Computed values

Ba3 Cr7 La7 O30 Ti3 (space group P1, triclinic) was studied in r²SCAN+U, where its energy above the ground-state hull equals 8 meV/atom and its density equals 6.53 g/cc.